Calculated properties

Compound	Space group	Case	Theory	Remark	Result
ScSbO4	Cmmm, #65	(010) in-plane biaxial strain of -1%	LDA	-	computed energy band gap 1.6 eV
alpha-hafnium tungstate	-	valence-band holes	HSE06+SOC	The holes are so heavy that they may hop rather than move in bands, which the calculation assumes	peak thermoelectric power factor per relaxation time at 300 K 10 ×10¹⁰ W/(m K² s); peak thermoelectric power factor per relaxation time at 600 K 9.6 ×10¹⁰ W/(m K² s); peak thermoelectric power factor per relaxation time at 900 K 8.3 ×10¹⁰ W/(m K² s)
calcium manganese gallium oxide CaMn3Ga4O12	Im-3, #204	-	r2SCAN+U	-	bulk modulus B 206 GPa
amorphous arsenic-tellurium (41 at.% As and 59 at.% Te)	-	-	r2SCAN+rVV10	a learned potential made the glass	density (d) 5.383 g/cm^3; average CN 2.49; mean bond distance 2.659 Å; formation energy 0.116 eV per atom
Mn5(SO4)(OH)8	P-1, #2	-	r2SCAN+U	-	CBM effective mass 0.48 mₑ
langasite-type Sr3Al3NbSi2O14	-	-	r2SCAN	-	EFG Vzz (Si) -2.38 ×10²¹ V/m²; Si-site field-gradient asymmetry parameter 0.00
P2TeO7	P-1, #2	temperature: 600 K	r2SCAN+rVV10	-	lattice thermal conductivity along the a axis within a single 100 nm grain 1.4 W/(m K); single-grain lattice thermal conductivity κl (b axis, 100 nm grain) 1.6 W/(m K); lattice contribution to the thermal conductivity along c within one grain of size 100 nm 1.2 W/(m K)
CaAl4O7 (100)/MgF2 (101) heterointerface	-	-	r2SCAN+rVV10 with HSE06 band edges	-	VBO (CaAl4O7 − MgF2) 2.41 eV; CBO (CaAl4O7 − MgF2) -1.34 eV